First-principles data

Ga3RhBa (I4mm, No. 107) was studied in PBEsol+DMFT, where its coefficient of the T-linear term in the electronic heat capacity equals 7.700 mJ/(mol K²).

Within PBEsol+DMFT, Cu5NiPt4 (P4/mmm, No. 123) (on the lattice of Pt4AuCu5) is found to have a coefficient of the T-linear term in the electronic heat capacity of 28.41 mJ/(mol K²).

NiYP2 (I-4m2, No. 119) was studied in PBEsol+DMFT, where its coefficient of the T-linear term in the electronic heat capacity equals 3.304 mJ/(mol K²).

Experiment gives CoB (Pnma) a Sommerfeld coefficient of 0.66 mJ/(mol K²). Within PBEsol+DMFT, CoB (I41/amd) is found to have a coefficient of the T-linear term in the electronic heat capacity of 4.232 mJ/(mol K²).

Pd2CuGa (P4/mmm) was studied in PBEsol+DMFT, where its coefficient of the T-linear term in the electronic heat capacity equals 1.816 mJ/(mol K²).

AgCoRuV (Pmmm, No. 47) was studied in PBEsol+DMFT, where its coefficient of the T-linear term in the electronic heat capacity equals 38.220 mJ/(mol K²).

Within PBEsol+DMFT, TiTa7 (P4/mmm) is found to have a coefficient of the T-linear term in the electronic heat capacity of 31.088 mJ/(mol K²).

Within PBEsol+DMFT, NiIrZrMg (F-43m, No. 216) is found to have a coefficient of the T-linear term in the electronic heat capacity of 6.472 mJ/(mol K²).

Within PBEsol+DMFT, Al3Mn (P42/mnm, No. 136) (+1.6% biaxial strain in the (001) plane) is found to have a coefficient of the T-linear term in the electronic heat capacity of 16.248 mJ/(mol K²).

Sn2Ni (Fm-3m, No. 225) was studied in PBEsol+DMFT (remark: doubtful: the k-mesh, or the interpolation on it, may be too coarse), where its coefficient of the T-linear term in the electronic heat capacity equals 3.252 mJ/(mol K²).

MoTaC2 (R3m, No. 160) was studied in PBEsol+DMFT, where its coefficient of the T-linear term in the electronic heat capacity equals 3.664 mJ/(mol K²).

Fe5Ge3 (I4/mcm, No. 140) was studied in PBEsol+DMFT, where its coefficient of the T-linear term in the electronic heat capacity equals 149.28 mJ/(mol K²).

Within PBEsol+DMFT, CoOs3Sc2 (R-3m, No. 166) is found to have a coefficient of the T-linear term in the electronic heat capacity of 14.964 mJ/(mol K²).

Within PBEsol+DMFT, NiVSrAs2 (I-4m2, No. 119) is found to have a coefficient of the T-linear term in the electronic heat capacity of 34.925 mJ/(mol K²).

Ni8Zr (I4/mmm, No. 139) was studied in PBEsol+DMFT, where its coefficient of the T-linear term in the electronic heat capacity equals 67.968 mJ/(mol K²).

Within PBEsol+DMFT, Al3RuHf2 (P63/mmc, No. 194) is found to have a coefficient of the T-linear term in the electronic heat capacity of 13.860 mJ/(mol K²).